First-principles data

- AlAgSiS4 (space group I-4), (001) in-plane biaxial strain of +1%: MACE-MPA-0 (machine-learned potential) atomic volume 23 Å³ per atom
- InPdMgY (space group F-43m): r2SCAN spectral reflectance R(λ) at 450 nm 40 %, spectral reflectance R(λ) at 550 nm 31 %, spectral reflectance R(λ) at 633 nm 52 %, spectral reflectance R(λ) at 650 nm 57 %
- Sn2O(SO4) (space group P-421c), O vacancy, site 8e at 0.16 0.72 0.01: HSE06 (remark: further charges may be stable; From another starting structure this defect rearranged the whole cell, so a lower form exists, its energies are upper limits, and its levels may be wrong) (+2/0) charge transition level above the VBM 0.74 eV, (+2/0) charge transition level below the CBM 3.85 eV
- BiScCsH (space group P3m1): r2SCAN+D3(BJ)-ATM softest optical mode frequency at q = 0 (negative if unstable) 49.52 cm-1, average electronic part of the relative permittivity 5.961, mean long-wavelength refractive index 2.442
- LaRhNiZn (space group R3m): HSE06 atomic volume 19 Å³ per atom
- KCdVO4 (space group Cmcm): r2SCAN bulk modulus K 78 GPa
- ZrTiZn (space group P4/nmm): WC DOS within ~0.2 eV of E_F 1.157 states/eV per atom
- InAg2Ni3 (space group C2): LDA DOS within ~0.2 eV of E_F 0.819 states/eV per atom
- Zn11PdZr (space group C2/m): r2SCAN bandwidth of hyperbolic dispersion 0.00 eV, average interband ε₂ between 800 and 2500 nm 46
- cristobalite silicon dioxide(001) surface (space group P41212), terminated by O over Si, from the bulk band edges: r2SCAN conduction band minimum below the vacuum level 3.5 eV; vs observed: SiO2 (phase not stated): surface electron affinity 0.9 eV
- Ga2Cu2MgY (space group P-3m1): r2SCAN (remark: metallic, and in good metals electrons carry most of the heat) Wiedemann–Franz electronic thermal conductivity at room temperature 44 W/mK, K/μ 1.72, longitudinal sound velocity 5.11 km/s, speed of sound (transverse waves) 2.92 km/s, Debye sound velocity v_D 3.25 km/s, Debye temperature θ_D 374 K, minimum lattice thermal conductivity κ_min 0.91 W/mK
- Mg3La2Li (space group R-3m): r2SCAN with the coupling to phonons γ (r2SCAN) 17.30 mJ/(mol K²)